{"compound": "ScIrPtZn", "space_group": "F-43m", "method": "DFT-PBEsol", "unit cell volume [Å³]": 239.6, "number of atoms in the cell": 16}
{"compound": "IrRhP2S2", "space_group": "P21", "method": "MACE-MPA-0 (machine-learned potential)", "unit cell volume [Å³]": 188.2, "number of atoms in the cell": 12}
{"compound": "MgTe", "space_group": "R3m", "method": "DFT (LDA)", "cell volume (hexagonal axes, Z = 12) [Å³]": 780.1}
{"compound": "Cu6 Sn1", "space_group": "R-3m", "method": "WC", "cell volume V (hexagonal axes) [Å³]": 272.3, "number of atoms in the cell": 21, "volume per atom [Å³]": 12.96}
{"compound": "RuS2 (ruthenium(IV) sulfide)", "space_group": "P42/mnm", "method": "MACE-MPA-0 (machine-learned potential)", "unit cell volume (6 atoms) [Å³]": 104.9}
{"compound": "Cu1 Lu1 Mg1 Te3", "space_group": "R3m", "method": "DFT-r2SCAN", "unit cell volume (hexagonal axes, Z = 3) [Å³]": 494.3, "volume per atom [Å³]": 27.46}
{"compound": "LaNbO4 (lanthanum orthoniobate)", "space_group": "I41/amd", "method": "PET-OMat-S (machine-learned potential)", "volume of the unit cell [Å³]": 405.3, "number of atoms in the cell": 24, "volume per atom [Å³]": 16.89}
{"compound": "Cd3 S4 Zn1", "space_group": "P-43m", "method": "DFT-PBEsol", "cell volume [Å³]": 186.3, "number of formula units Z": 1}
{"compound": "La3Pd3PtGa4", "space_group": "Imm2", "method": "PET-MAD-S 1.6 (machine-learned potential)", "unit cell volume (Z = 2) [Å³]": 475.2, "volume per atom [Å³]": 21.60}
{"compound": "AuGaP2Se6", "space_group": "P-31c", "method": "rev-vdW-DF2", "cell volume V [Å³]": 469.1, "number of formula units Z": 2}
{"compound": "Ag5 Co1 Sn2", "space_group": "R3m", "method": "PET-OMat-S (machine-learned potential)", "conventional cell volume (hexagonal axes, Z = 3) [Å³]": 438.8}
{"compound": "Cd1 Zn1", "space_group": "Fd-3m", "method": "DFT-r2SCAN", "unit-cell volume (16 atoms) [Å³]": 297.1}
{"compound": "Fe1 La1 Ru1 Si2", "space_group": "I-4m2", "method": "DFT-PBEsol", "unit cell volume (Z = 2) [Å³]": 165.9}
{"compound": "Cu2 Mg4 Y1", "space_group": "R-3m", "method": "DFT-r2SCAN", "volume of the unit cell (hexagonal axes) [Å³]": 413.9, "number of formula units Z": 3, "volume per atom [Å³]": 19.71}
{"compound": "Al5 Ge2 Ti3", "space_group": "I4/mmm", "method": "DFT-r2SCAN", "unit cell volume (20 atoms) [Å³]": 316.8}
{"compound": "LiFeO2 (lithium iron dioxide)", "space_group": "R3m", "method": "MACE-MPA-0 (machine-learned potential)", "remark": "not the ground state", "unit cell volume (hexagonal axes) [Å³]": 120.6, "number of atoms in the cell": 12}